Computed values

Compound & Space group & Case & Functional & Remark & Result \\
\hline
ordered V$_{3}$Sn$_{0.75}$Si$_{0.25}$ & #47 & - & r²SCAN & - & average partial charge on vanadium by Bader partitioning 0.43 e; average partial charge on tin by Bader partitioning -1.25 e; average partial charge on silicon by Bader partitioning -1.39 e \\
P3$_{2}$21 SiO$_{2}$ (01$\bar{1}$1)/F$\bar{4}$3m NdPdBi (110) heterostructure & - & - & r2SCAN+rVV10 with HSE06 band edges & 4f levels left out & valence band discontinuity ΔE$_{v}$ (positive if higher in SiO$_{2}$) -4.94 eV; conduction band discontinuity ΔE$_{c}$ (positive if higher in SiO$_{2}$) 2.71 eV \\
CaNi$_{4}$Si$_{6}$ & #121 & - & r²SCAN & - & CIELAB lightness L* 76; a* (CIELAB colour) -6; b* -5; C* value in CIELAB color space 8 \\
3R-CuFeO$_{2}$ & - & double counting: following, bands: pbesol, kelvin: 600 & PBEsol+DMFT at 600 K with no U on the anions & - & magnetic-ion character at the poorer band edge in DMFT, set to 0 if gapless or if a wide band determines the gap 15 % \\
O3-CoNaO$_{2}$ & #166 & - & r2SCAN+U & - & per-axis rms displacement of Na atoms from equilibrium at 298 K 0.081 Å; per-axis rms displacement of Co atoms from equilibrium at 298 K 0.049 Å; per-axis rms displacement of O atoms from equilibrium at 298 K 0.062 Å \\
Sr3Al3N5 & P-1 & at 300 K & r²SCAN & - & intragranular κ$_{lat}$ along the a axis (grain size 100 nm) 3.3 W m-1 K-1; b-axis κ$_{ph}$ within one 100 nm crystallite 3.0 W m-1 K-1; lattice contribution to the thermal conductivity along c within one grain of size 100 nm 3.5 W m-1 K-1 \\
SScSe & #12 & conduction electrons & r2SCAN + SOC & The undoped crystal's own electrons and holes change the coefficient by 10 μV/K or more up to 10¹⁹ per cm³ at 600 K and up to 10²⁰ at 900 K, and the second set's often at heavier doping and lower temperature too. Those values hang on the gap, and on giving electrons and holes the same relaxation time. r2SCAN usually makes a gap too narrow. HSE06 gives these bands a gap of 0.89 eV & Seebeck coefficient S at T = 300 K and doping concentration 1e+18 cm⁻³ -487 μV K⁻¹; Seebeck coefficient S at T = 300 K and doping concentration 1e+19 cm⁻³ -293 μV K⁻¹; Seebeck coefficient S at T = 300 K and doping concentration 1e+20 cm⁻³ -120 μV K⁻¹; Seebeck coefficient S at T = 300 K and doping concentration 1e+21 cm⁻³ -34 μV K⁻¹ \\
HgPb$_{2}$Sb$_{2}$ & #166 & - & r2SCAN+rVV10 & - & ratio of the second-largest to the largest principal plasma energy 0.99; solar-weighted absorptance of a planar surface 16 %; daylight transmittance at a film thickness of 10 nm 18 %; −Re(ε)/Im(ε) at a wavelength of 633 nm 1.22; reflectivity at 633 nm 80 %; polarization contrast in reflectance at 633 nm 8 points \\
Al$_{2}$GaLaPd & #44 & (010) surface plane, 8.7 Å film & optB88-vdW & doubtful: it includes the strain energy of another functional's geometry & surface energy γ 1.25 J m⁻² \\
AgBeF$_{5}$Sr & #63 & - & r2SCAN + SOC & - & valence-band spin splitting 0.00 meV; linear-in-k valence-band spin-splitting parameter 0.00 eV Å; conduction-band spin splitting 0.00 meV; conduction-band spin-splitting coefficient α 0.00 eV Å \\
Cd$_{2}$HgS$_{2}$Se & #36 & Hg-site vacancy (V$_{Hg}$) & DD-RSH-CAM & - & ε(4+/2+) − E$_{v}$ 0.16 eV; E$_{c}$ − ε(4+/2+) 1.65 eV; ε(2+/0) − E$_{v}$ 0.93 eV; E$_{c}$ − ε(2+/0) 0.88 eV; ε(0/2-) − E$_{v}$ 1.02 eV; E$_{c}$ − ε(0/2-) 0.78 eV \\
NaSr2TeO6 & P21/c & - & r²SCAN & - & net spin moment 0.10 μB/atom \\